Computed values

r²SCAN run on monoclinic O6SYb2 (C2/c, no. 15) finished: volume = 11 Å³ per atom